CdHgSe₂ in P4̄m2 | r²SCAN+rVV10 | volume of the conventional unit cell: 115.5 Å³ | number of formula units Z: 1 | volume per atom: 28.88 Å³
Zn3MoO6 in R-3 | r²SCAN+rVV10 | unit cell volume (hexagonal axes, Z = 6): 649.4 Å³
CdZr3N in Pmmm | r²SCAN+rVV10 | unit cell volume: 92.27 Å³ | number of atoms in the cell: 5
TiBiS₂ in P6̄m2 | r²SCAN-L | unit cell volume (4 atoms): 87.83 Å³
Mg₆CdZnO₈ in Cmmm | DFT (LDA) | unit cell volume (32 atoms): 308.1 Å³
BaLa2Fe2O7 in I4/mmm | DFT-r2SCAN | cell volume (24 atoms): 320.9 Å³
LaNaSeSO₈ in P3m1 | SevenNet-l3i5 (machine-learned potential) | volume of the conventional unit cell: 189.6 Å³ | number of formula units Z: 1
NaLuS₂ in R3̄m | DFT-r2SCAN | unit cell volume (hexagonal axes, Z = 3): 259.2 Å³ | volume per atom: 21.60 Å³
KBeCl₃ in R32 | DFT-HSE06 | conventional cell volume (hexagonal axes): 493.4 Å³ | number of formula units Z: 3
LiScSi₂O₆ clinopyroxene in C2/c | rigid-ion Morse (force field) | volume of the conventional unit cell (40 atoms): 442.3 Å³
RuNiSi₄ in P4/mmm | DFT-r2SCAN | cell volume: 83.21 Å³ | number of atoms in the cell: 6
KVF6 in R-3 | DFT-r2SCAN | cell volume V (hexagonal axes): 333.8 Å³ | number of formula units Z: 3
Ag₂HgSnTeSe₃ in Cm | optB86b-vdW | unit-cell volume: 470.9 Å³ | number of formula units Z: 2
MnBr₂ in P4₂/mnm | vdW-DF-C09 (remark: not the ground state) | unit-cell volume (Z = 2): 152.7 Å³
rocksalt YTe | LAK | volume of the conventional unit cell: 244.0 Å³ | number of formula units Z: 4
MoSeTe in P3m1 | DFT (LDA) | unit cell volume (Z = 4): 265.5 Å³ | volume per atom: 22.13 Å³
RbTlSe in P3m1 | r²SCAN+rVV10 | unit cell volume: 108.4 Å³ | number of atoms in the cell: 3
WTeS in P-3m1 | r²SCAN+rVV10 | unit cell volume (6 atoms): 132.2 Å³
CuAl2-type Ta₂Ni | rMS-RPBEl | unit cell volume (12 atoms): 184.3 Å³
C₈H₈HoNO₉ in P1̄ | r²SCAN+rVV10 | unit cell volume (54 atoms): 535.7 Å³
tetragonal spinel LiMn₂O₄ | r²SCAN+U | cell volume (Z = 4): 280.8 Å³
MgCr₃Ni₄O₁₂ in Im3̄ | PBE+U | unit cell volume: 392.0 Å³ | number of atoms in the cell: 40
Cd₃Zn₃Se₅Te in P3m1 | DFT-PBEsol | unit cell volume (12 atoms): 313.9 Å³ | volume per atom: 26.16 Å³
ε-Ag3Sn in Pmmn | DFT-PBE | cell volume V (8 atoms): 155.4 Å³